Task: estimate the r2SCAN result for ZrOsInGa4 [P4/mmm].
Answer: unit cell volume 125.9 Å³, number of formula units Z 1 and volume per atom 17.98 Å³